{"compound": "RbSrScF₆", "space_group": "Imma, #74", "method": "r²SCAN", "conduction-band effective mass along a [m0]": 1.7, "m_e* along c [m0]": 2.9, "electron effective mass m_e* along the b direction [m0]": 3.9}
{"compound": "C₁₁H₆ClO₃P", "space_group": "P-1, #2", "method": "r²SCAN+rVV10", "m_e* (2° from [1−10]) [m0]": 4.1, "m_e* (8° from c*) [m0]": 8.1, "m_e* (15° from [110]) [m0]": 37}
{"compound": "lead diselenite", "space_group": "P2₁/c, #14", "method": "r²SCAN", "effective mass m_n* for electrons 2° away from the a axis [m0]": 1.3, "m_e* (2° from c*) [m0]": 3.9, "electron effective mass m_e* along the b direction [m0]": 8.2}
{"compound": "AgSnF₆", "space_group": "P-1, #2", "method": "r²SCAN", "conduction-band effective mass along a [m0]": 7.6}
{"compound": "Pb₂US₄Br", "space_group": "C2/m, #12", "method": "r²SCAN+rVV10", "conduction-band effective mass along a [m0]": 4.8, "electron effective mass m_e* along the b direction [m0]": 14}
{"compound": "RaEu₂PdO₅", "space_group": "P4/mbm, #127", "method": "r²SCAN", "effective mass of conduction electrons within the a–b plane [m0]": 11, "m_e* along c [m0]": 17}
{"compound": "Cs₃Rb₂InCl₆", "space_group": "C2/m, #12", "method": "r²SCAN+rVV10", "electron effective mass m_e* along the b direction [m0]": 0.48, "m_e* along c [m0]": 0.59}
{"compound": "barium titanate", "space_group": "P-3m1, #164", "method": "r²SCAN", "effective mass of conduction electrons within the a–b plane [m0]": 1.0, "m_e* along c [m0]": 1.3, "measured": "BaTiO3 (P4mm): electron mass = 6.5 m_e (n-type); BaTiO3 (phase not stated): electron mass = 10 m_e (smallest effective mass, slightly oxygen-deficient)"}
{"compound": "CsGd₂Ag₃Se₅", "space_group": "Cmcm, #63", "method": "r²SCAN+rVV10", "electron effective mass m_e* along the b direction [m0]": 0.26, "conduction-band effective mass along a [m0]": 0.31, "m_e* along c [m0]": 0.35}
{"compound": "K3USn2Se6", "space_group": "C2/m", "method": "r²SCAN+rVV10", "electron effective mass m_e* along the b direction [m0]": 5.5, "conduction-band effective mass along a [m0]": 8.2}
{"compound": "Cs₂KTlF₆", "space_group": "C2/m, #12", "method": "r²SCAN", "effective mass of conduction electrons along a direction inclined 7° to the reciprocal lattice vector a* [m0]": 0.90, "electron effective mass perpendicular to that direction [m0]": 0.89}
{"compound": "CsTb₅S₈", "space_group": "C2/m, #12", "method": "r²SCAN+rVV10", "electron effective mass m_e* along the b direction [m0]": 0.29, "m_e* (26° from c*) [m0]": 1.5, "m_e* (4° from [10−1]) [m0]": 2.4}
{"compound": "Tl2PdI2Br2", "space_group": "Pmm2", "method": "r²SCAN+rVV10", "electron effective mass m_e* along the b direction [m0]": 0.44, "m_e* along c [m0]": 0.44, "conduction-band effective mass along a [m0]": 3.1}
{"compound": "KAg₃Cd(CN)₆", "space_group": "P312, #149", "method": "r²SCAN", "effective mass of conduction electrons within the a–b plane [m0]": 0.45, "m_e* along c [m0]": 2.5}
{"compound": "YCuTeS", "space_group": "P2₁/c, #14", "method": "r²SCAN", "m_e* (19° from [101]) [m0]": 0.23, "electron effective mass m_e* along the b direction [m0]": 0.62, "effective mass m_n* for electrons 20° away from the a axis [m0]": 4.0}
{"compound": "CsLuMnO3", "space_group": "Cmcm", "method": "r²SCAN+U", "conduction-band effective mass along a [m0]": 0.50, "electron effective mass m_e* along the b direction [m0]": 0.52, "m_e* along c [m0]": 0.57}
{"compound": "Ba₂PuO₃", "space_group": "Cmc2₁, #36", "method": "r²SCAN", "m_e* along c [m0]": 1.4, "electron effective mass m_e* along the b direction [m0]": 6.1, "conduction-band effective mass along a [m0]": 7.3}
{"compound": "AgCuIn2Te2Se2", "space_group": "C2", "method": "r²SCAN+rVV10", "effective mass of conduction electrons along a direction inclined 16° to the reciprocal lattice vector a* [m0]": 0.049, "electron effective mass m_e* along the b direction [m0]": 0.054, "electron m* at 16° relative to the c axis [m0]": 0.056}
{"compound": "iron tetraphosphide", "space_group": "C222₁, #20", "method": "r²SCAN", "m_e* along c [m0]": 0.45, "conduction-band effective mass along a [m0]": 0.77, "electron effective mass m_e* along the b direction [m0]": 1.3}
{"compound": "Tl₂Mn₃F₈", "space_group": "C2/m, #12", "method": "r²SCAN+U", "effective mass of conduction electrons along a direction inclined 6° to the reciprocal lattice vector a* [m0]": 0.42, "electron m* at 6° relative to the c axis [m0]": 0.72, "electron effective mass m_e* along the b direction [m0]": 1.5}
{"compound": "Cs₂NaCoO₄", "space_group": "P2₁/m, #11", "method": "r²SCAN+U", "electron effective mass m_e* along the b direction [m0]": 7.8, "m_e* (7° from [101]) [m0]": 10, "m_e* (10° from [10−1]) [m0]": 16}
{"compound": "Zn2TiO4", "space_group": "Imma", "method": "r²SCAN", "conduction-band effective mass along a [m0]": 0.85, "electron effective mass m_e* along the b direction [m0]": 1.1, "m_e* along c [m0]": 1.9}
{"compound": "CsMg₃ZnAs₃", "space_group": "Pmm2, #25", "method": "r²SCAN+rVV10", "conduction-band effective mass along a [m0]": 0.32, "electron effective mass m_e* along the b direction [m0]": 0.34, "m_e* along c [m0]": 0.44}
{"compound": "LiTl₃Cr₂Cl₉", "space_group": "P-3m1, #164", "method": "r²SCAN+U", "effective mass of conduction electrons within the a–b plane [m0]": 0.83, "m_e* along c [m0]": 1.4}
{"compound": "NpCl4F", "space_group": "I4/m", "method": "r²SCAN+rVV10", "effective mass of conduction electrons within the a–b plane [m0]": 38}
{"compound": "CaCuN", "space_group": "Cmcm", "method": "r²SCAN", "m_e* along c [m0]": 0.38, "conduction-band effective mass along a [m0]": 0.52, "electron effective mass m_e* along the b direction [m0]": 1.4}
{"compound": "Bi(N3)3", "space_group": "P-1", "method": "r²SCAN+rVV10", "electron m* at 6° relative to the c axis [m0]": 0.45, "effective mass of conduction electrons along a direction inclined 17° to the reciprocal lattice vector a* [m0]": 5.9, "electron effective mass m* along a direction tilted 12° from the reciprocal axis b* [m0]": 15}
{"compound": "NaFe2Cl6", "space_group": "C2", "method": "r²SCAN+U+rVV10", "m_e* along c [m0]": 8.0}
{"compound": "Cd₂(CN₂)F₂", "space_group": "C2/m, #12", "method": "r²SCAN", "electron effective mass m_e* along the b direction [m0]": 0.59, "effective mass of conduction electrons along a direction inclined 14° to the reciprocal lattice vector a* [m0]": 0.61, "electron m* at 14° relative to the c axis [m0]": 0.83}
{"compound": "CsMgMoF₆", "space_group": "Imma, #74", "method": "r²SCAN+U", "electron effective mass m_e* along the b direction [m0]": 0.63, "conduction-band effective mass along a [m0]": 4.7, "m_e* along c [m0]": 11}
{"compound": "Cs₂BaP₄O₁₂", "space_group": "I-4, #82", "method": "r²SCAN", "effective mass of conduction electrons within the a–b plane [m0]": 0.53, "m_e* along c [m0]": 0.56}
{"compound": "CrNb₂O₆", "space_group": "C2/c, #15", "method": "r²SCAN+U", "m_e* (3° from c*) [m0]": 1.2, "electron effective mass m_e* along the b direction [m0]": 1.9, "effective mass m_n* for electrons 3° away from the a axis [m0]": 3.3}